Computed values

MgMn2O8 (space group P-3m1) by r²SCAN + spin-orbit coupling → SOC-induced valence-band spin splitting 0.00 meV, k-linear spin-splitting coefficient of the valence band 0.00 eV Å, conduction-band spin splitting 0.00 meV, k-linear conduction-band spin-splitting coefficient 0.00 eV Å
SrGeO3 (space group P-1), substitutional fluorine impurity at the oxygen site, site 2i at 0.04 0.41 0.4, in the growth that favours it most by r²SCAN with HSE06 band edges → formation energy with the Fermi level at midgap 0.37 eV
sudovikovite (PtSe2), neutral platinum vacancy, Pt-rich by r²SCAN+rVV10 → formation enthalpy 3.36 eV
La3In3Se2S4 (space group P1) by PBE0 → calculated smallest direct gap 2.280 eV